First-principles data

Compound  Space group  Case  Theory  Remark  Result
V₂YbRb₃O₈  P3̄m1  -  r2SCAN meta-GGA  -  effective valence band density of states (300 K) 1.1e+21 per cm³; spacing between the uppermost valence band and the next one of like spin 0.00 eV; energy spacing ΔE between the α- and β-spin valence-band tops 0.36 eV
RhSi₂  Fm3̄m  -  OFR2  -  density of states within about 0.2 eV of the Fermi energy 0.319 states/eV per atom; average band velocity magnitude at E_F 8.627 10⁵ m/s
In₂SiTe  I4̄2d  -  HSE06+D3  -  formation energy -0.1 eV atom⁻¹
Al₄ScN₅  Cm  neutral Sc_Al (site 3 of 4), 50-atom cell, from the pure elements  r2SCAN meta-GGA  -  defect formation energy -0.1 eV
PtPd₃Mg₄Ca₂  Amm2  -  r2SCAN+SOC  doubtful: it includes the strain energy of another functional's geometry  ΔH_mix relative to CaMg₂Pt₂ (I4/mmm) and CaMg₂Pd₂ (I4/mmm) -0.625 meV/atom
Cu₂CaGeS₄  I4̄2m  -  RS-DDH  -  calculated minimum direct band gap 2.514 eV; median photon energy hν for optical transitions 6.488 eV
CuV2O6  P-1  -  r2SCAN+U  -  calculated minimum direct band gap 2.35 eV
HgBiO₂Br  P2₁/m  -  r2SCAN+rVV10  -  in-plane electron mass 1.2 mₑ; electron effective mass m_n* (density of states) 0.80 mₑ; effective DOS N_c (T = 300 K) 1.8e+19 per cm³; energy distance from the lowest conduction band to the next 1.14 eV; m_h 2.1 mₑ; hole mass m_h along the layers 2.2 mₑ